DFT results

formula & space group & theory & mean Bader basin volume (Zr) [Å³] & mean Bader basin volume (Ir) [Å³] & mean Bader basin volume (Si) [Å³] \\
\hline
Zr$_2$IrSi & No. 11 & r2SCAN meta-GGA & 14.3 & 26.0 & 20.4 \\